r²SCAN run on ZrMnSi [Pnma, No. 62], along: 0 0 1 finished: theoretical tensile strength = 21.7 GPa, strain at ultimate tensile strength (UTS) = 20 %